Simulation summary

Task: estimate the HSE06 result for CsDyMgTe3 in Cmcm (remark: 4f levels left out).
Answer: calculated least direct gap 2.48 eV, calculated band gap with spin-orbit coupling 2.11 eV and calculated least direct gap with spin-orbit coupling 2.22 eV

Task: estimate the PBEsol result for V6CuCo in Pm-3 (remark: doubtful: the average over energy may be far from the value at the Fermi level itself, and can even change the other way).
Answer: density of states within about 0.2 eV of the Fermi level 1.081 states/eV per atom

Q: What does r²SCAN+D3(BJ) give for Sr2Ca2Mg2Sb2AsP in Cm?
A: The hole mass (harmonic mean over directions) is 0.343 m_e and the energy of mixing from Sr2Ca2Mg2AsP3 and Sr2Ca2Mg2Sb3As in the Cm structure is 20.24 meV/atom.

Task: estimate the r²SCAN result for KH2PO2 in C2/c.
Answer: rms displacement at 298 K (K, a) 0.149 Å, rms displacement at 298 K (K, b) 0.170 Å, rms displacement at 298 K (K, c) 0.151 Å, rms displacement at 298 K (H, a) 0.273 Å, rms displacement at 298 K (H, b) 0.266 Å and rms displacement at 298 K (H, c) 0.261 Å

Task: estimate the r²SCAN with HSE06 band edges result for Zn vacancy in Bi2ZnZrO6 in R3 (in the growth that favours it most).
Answer: formation energy with Fermi level in mid gap 0.83 eV

Q: What does r²SCAN give for Y2MgZn in P4/mmm?
A: The volume is 25.2 Å³ per atom.

Task: estimate the r²SCAN+U result for La8CuMn7O24 in Pm-3m.
Answer: nearest neighbours (Mn–O) 1.90 Å, nearest neighbours (Cu–O) 1.99 Å and nearest neighbours (La–O) 2.72 Å

Task: estimate the r²SCAN result for RhPtCu in P3m1.
Answer: mean Bader basin volume (Rh) 14.0 Å³, mean Bader basin volume (Pt) 16.1 Å³ and mean Bader basin volume (Cu) 11.1 Å³

Task: estimate the r²SCAN result for CdZn3O4 in Pm.
Answer: lattice constant a 5.370 Å, lattice constant b 3.304 Å and lattice constant c 5.823 Å

Task: estimate the r²SCAN result for Hf4SiC2As in P-6m2.
Answer: quadrupole coupling size (As) 16.5 MHz and highest NQR line (As) 8.26 MHz

Q: What does r²SCAN give for NaGdOs3Si3 in P4/nmm (remark: the magnetic order is undecided)?
A: The magnetic moment is 0.88 μB per atom.

Q: What does r²SCAN give for a (312) slab of InAl4N5 in I-4?
A: The surface energy is 2.29 J/m².